Crystal & Space group & Case & observed & Theory & Remark & Result \\
\hline
Tb4PtGa12 & Im-3m & - & - & r2SCAN meta-GGA & - & λe-ph 0.29; percentage of the electron-phonon coupling constant λ from the three lowest branches 14 %; superconducting transition temperature neglecting 4f magnetic moments 0.00 K; anisotropic superconducting Tc neglecting 4f magnetic moments 0.00 K; phonon-enhanced Sommerfeld coefficient 10 mJ/(K² mol of formula units); total density of states at EF (spin up + spin down) 0.20 per eV per atom \\
wolframite-type indium vanadate & - & holes & - & r2SCAN+SOC & - & Seebeck coefficient at 900 K and a carrier concentration of 1e+18 cm⁻³ 798 μV K⁻¹; Seebeck coefficient at 900 K and a carrier concentration of 1e+19 cm⁻³ 600 μV K⁻¹; Seebeck coefficient at 900 K and a carrier concentration of 1e+20 cm⁻³ 403 μV K⁻¹; Seebeck coefficient at 900 K and a carrier concentration of 1e+21 cm⁻³ 213 μV K⁻¹ \\
Ce2PdSi3 & P6/mmm & - & - & r2SCAN meta-GGA & - & Drude plasma frequency 1.78 eV; Fermi velocity vF (rms) 2.12 ×10⁵ m/s; resistivity–mean free path product (ρλ) 39.7 ×10⁻¹⁶ Ω m²; minimum plasma frequency 1.59 eV; maximum plasma frequency 1.87 eV; ρλ along the most favorable axis 36.7 ×10⁻¹⁶ Ω m² \\
WSb2O6 & P-1, #2 & - & - & r2SCAN+SOC & - & intrinsic thermopower at 900 K -444 μV K⁻¹ \\
K4PdPu3O12 & Im-3m & - & - & r2SCAN+U & - & number of electrons in occupied 5f states per Pu atom 4.7; barycentre of the filled part of the Pu 5f band referenced to the valence band edge Ev -2.16 eV; number of electrons in occupied 2p states per O atom 4.6; barycentre of the filled part of the O 2p band referenced to the valence band edge Ev -2.82 eV \\
Fe3Ni & Fm-3m, #225 & (311) face & - & r2SCAN meta-GGA & - & work function Φ 4.1 eV \\
C4H14N2O16Se6Zn2 & P-1, #2 & - & - & r2SCAN+rVV10 & - & number of electrons in occupied 2p states per C atom 2.9; barycentre of the filled part of the C 2p band referenced to the valence band edge Ev -5.26 eV; number of electrons in occupied 4p states per Se atom 2.1; barycentre of the filled part of the Se 4p band referenced to the valence band edge Ev -4.76 eV; number of electrons in occupied 2p states per O atom 4.9; barycentre of the filled part of the O 2p band referenced to the valence band edge Ev -2.75 eV \\
MnRuGe4 & I4/mcm & - & - & r2SCAN meta-GGA & - & formation enthalpy -0.1 eV per atom \\
Be4As2Te & I-4m2, #119 & - & - & r2SCAN meta-GGA & - & V/N 17 Å³ per atom \\
HgVF6 & R-3 & - & - & r2SCAN meta-GGA & - & 15 component of the elastic stiffness tensor in Voigt notation -8.1 GPa \\
amorphous Ti60Si20La14Hf6 oxide & - & - & - & r2SCAN+rVV10 & a learned potential made the glass & clamped-ion relative permittivity 4.46; εs 20.3 \\
Sc3MoRu4 & P4/mmm & - & - & HSE06 hybrid DFT & - & V/N 16 Å³ per atom \\
Pd6GeSb & P4/mmm, #123 & - & - & r2SCAN meta-GGA & - & ε2^inter(0.5 eV) 39; ε2^inter(0.75 eV) 17; ε2^inter(1 eV) 22; ε2^inter(1.25 eV) 29; ε2^inter(1.5 eV) 51; ε2^inter(2 eV) 40 \\
minyulite (KAl2(PO4)2(OH)·4H2O) & - & - & refractive index = 1.538 (minyulite, at 589 nm, greatest principal value) & r2SCAN+rVV10 shifted to the HSE06 gap & - & long-wavelength refractive index 1.55; high-frequency dielectric constant 2.39; n at 589 nm 1.56; birefringence in the long-wavelength limit 0.008; double refraction for 589 nm light 0.009; Abbe value 92 \\
Ta2Cr3Ga & R-3m, #166 & - & - & r2SCAN meta-GGA & - & ρλ along the worst axis 12.4 ×10⁻¹⁶ Ω m² \\
Im-3m W(100) on P-3m1 HfS2(0001), fit 2 & - & - & - & r2SCAN+rVV10 & this method failed a lab check: work of separation & interface separation energy 2.30 J m⁻² \\
La2CuPtO6 & P21/m, #11 & - & - & r2SCAN meta-GGA & - & net magnetization 0.0 Bohr magnetons per atom \\
SrNiIn4 & Cmcm, #63 & - & - & DFT (PBEsol) & - & formation enthalpy -0.4 eV per atom \\
LaRuIn2 & Cmcm, #63 & - & - & r2SCAN meta-GGA & - & V/N 23 Å³ per atom \\
K5NaF6 & C2/m, #12 & - & - & r2SCAN meta-GGA & - & Bader partial charge averaged over K sites 0.87 e; Bader partial charge averaged over Na sites 0.90 e; Bader partial charge averaged over F sites -0.87 e \\
ordered PdSe0.875S0.125 & P1, #1 & at a pressure of 1.5 GPa & - & r2SCAN meta-GGA & doubtful: the average over energy may be far from the value at the Fermi level itself, and can even change the other way & density of states within about 0.4 eV of the Fermi energy 0.336 states/eV per atom \\
LiYbAlF6 & P-31c & - & - & r2SCAN+SOC & The undoped crystal's own electrons and holes change the coefficient by 10 μV/K or more up to 10²¹ per cm³ at 300 K, up to 10²¹ at 600 K and up to 10²¹ at 900 K, and the second set's often at heavier doping and lower temperature too. Those values, of which some even have their sign reversed, hang on the overlap, and on giving electrons and holes the same relaxation time. r2SCAN can close a real gap; The holes are so heavy that they may hop rather than move in bands, which the calculation assumes & intrinsic electron or hole concentration at 300 K 3.9e+20 cm⁻³; intrinsic electron or hole concentration at 600 K 6.1e+20 cm⁻³; intrinsic electron or hole concentration at 900 K 8.5e+20 cm⁻³ \\
VFeRhGa & F-43m, #216 & - & - & r2SCAN meta-GGA & - & Bader partial charge averaged over V sites 1.08 e; Bader partial charge averaged over Fe sites -0.09 e; Bader partial charge averaged over Rh sites -1.14 e; Bader partial charge averaged over Ga sites 0.15 e \\
C12H8Hg2I4N6 & P-1, #2 & (11-1) face, terminated by H (out of CH3), with CH2 (out of CH3) and 2 C beneath, from the bulk band edges & - & HSE06 hybrid DFT & - & surface electron affinity (EA) 4.3 eV \\
RuNi & R-3m & - & - & HSE06 hybrid DFT & - & lowest zone-center optical phonon frequency (negative if imaginary) 155.4 cm-1 \\
Cs3UPu2Se6 & C2/m, #12 & - & - & r2SCAN+rVV10 & - & saturation magnetization 0.37 T \\
MoS2 (molybdenum(IV) sulfide) & P-6m2, #187 & - & - & r2SCAN+rVV10 and r2SCAN & - & centre of the most intense infrared absorption band 384 cm-1; maximum IR mode intensity 25.5 km/mol; total integrated IR intensity 42.6 km/mol; ωLO,max 473 cm-1 \\
Sr2Pd2Sn & C2/c, #15 & - & - & r2SCAN meta-GGA & - & intensity reflection coefficient at 450 nm 45 %; intensity reflection coefficient at 550 nm 54 %; intensity reflection coefficient at 633 nm 57 %; intensity reflection coefficient at 650 nm 56 % \\
Ba3SeTe2 & Immm & - & - & rev-vdW-DF2 & - & computed direct band gap 1.948 eV \\
Ba2Au3In6 & P-62m & - & - & r2SCAN meta-GGA & - & absorption cross section per unit volume of a small sphere in water from 400 to 700 nm 18 μm²/μm³; absorption cross section per unit volume of a small sphere in water from 700 to 1350 nm 5.2 μm²/μm³ \\
calcium-ferrite-type CaGa2O4 & Pnma, #62 & at T = 600 K & - & r2SCAN meta-GGA & - & ω at 50% κph accumulation 99 cm-1; ω at 90% κph accumulation 258 cm-1 \\
CaNbGe3 & P63/mmc & - & - & r2SCAN meta-GGA & - & intensity reflection coefficient at 450 nm 49 %; intensity reflection coefficient at 550 nm 48 %; intensity reflection coefficient at 633 nm 52 %; intensity reflection coefficient at 650 nm 52 % \\